At the PBE level, orthorhombic Ga2AlAs3 (Imm2, no. 44) shows a unit cell volume (12 atoms) of 286.1 Å³. At the r²SCAN+U level, orthorhombic Sr2PuO4 (Pbam, no. 55) shows a unit cell volume (Z = 2) of 226.7 Å³. According to r2SCAN, monoclinic MgCuGaSe3 (Cm, no. 8) has a cell volume V (12 atoms) of 279.5 Å³ and a volume per atom of 23.29 Å³. At the r²SCAN+rVV10 level, triclinic GeTeSe (P-1, no. 2) shows a cell volume V of 756.2 Å³ and a number of formula units Z of 8. According to PBE+D3(BJ), tetragonal AgBiO2 (P4mm, no. 99) has a unit cell volume (4 atoms) of 60.62 Å³. At the r2SCAN level, orthorhombic Fe6PdNi5 (Cmmm, no. 65) shows a unit cell volume (Z = 2) of 278.2 Å³. According to MACE-MPA-0 (machine-learned potential), orthorhombic AgCu3Al4 (Cmmm, no. 65) has a cell volume V (16 atoms) of 228.2 Å³ and a volume per atom of 14.26 Å³. At the SevenNet-l3i5 (machine-learned potential) level, hexagonal K5NaSe3 (P-62m, no. 189) shows a unit cell volume (Z = 1) of 339.1 Å³. At the r2SCAN level, tetragonal KMnP (P4/nmm, no. 129) shows a volume of the unit cell (Z = 2) of 136.6 Å³ and a volume per atom of 22.77 Å³. According to PET-OMat-S (machine-learned potential), monoclinic MgCdSnSe3 (Cm, no. 8) has a conventional cell volume (Z = 2) of 291.2 Å³. According to PBE, CaCu3Pt4O12 (Im-3) has a unit cell volume (40 atoms) of 437.2 Å³. According to PBE+D3(BJ), rhombohedral ScSbSTe2 (R3m, no. 160) has a unit cell volume (hexagonal axes) of 397.3 Å³ and a number of atoms in the cell of 15. According to PBEsol, Ga2Al3Sb5 (Cm) (remark: doubtful: it relaxed to a cell whose proportions differ from the given one's by over 8%) has a unit cell volume of 577.7 Å³ and a number of formula units Z of 2. At the r2SCAN level, Zn3TeS2 (Cc) shows a volume of the conventional unit cell (24 atoms) of 534.7 Å³. According to PET-MAD-S 1.6 (machine-learned potential), cubic BaSrCdMoO6 (F-43m, no. 216) has a cell volume of 566.8 Å³ and a number of formula units Z of 4. At the MACE-MPA-0 (machine-learned potential) level, monoclinic Sr3STe2 (C2/m, no. 12) shows a cell volume (12 atoms) of 412.2 Å³. According to HSE06, tetragonal Sr2CuInO3S (P4/nmm, no. 129) has a unit cell volume (Z = 2) of 260.3 Å³. According to r2SCAN, trigonal Ir3Si2 (P-3m1, no. 164) has a cell volume (5 atoms) of 70.65 Å³ and a volume per atom of 14.13 Å³. According to r2SCAN, cubic V6ReHg (Pm-3, no. 200) has a unit cell volume (Z = 1) of 113.2 Å³ and a volume per atom of 14.15 Å³. According to PBEsol, monoclinic Ga3AlSb4 (Cm, no. 8) has a volume of the unit cell of 460.0 Å³ and a number of formula units Z of 2. At the GFN1-xTB (tight binding) level, BeCu2Cl4 (I-42m) shows a unit-cell volume of 300.4 Å³, a number of atoms in the cell of 14 and a volume per atom of 21.46 Å³. At the PBEsol level, SnCu2SeS2 (C2/m) shows a volume of the conventional unit cell of 454.0 Å³ and a number of formula units Z of 4. At the PW91 level, rock-salt CsF (Fm-3m, no. 225) shows a cell volume V (8 atoms) of 222.0 Å³. According to rVV10, cubic IrSn2 (Fm-3m, no. 225) has a unit cell volume (Z = 4) of 275.4 Å³.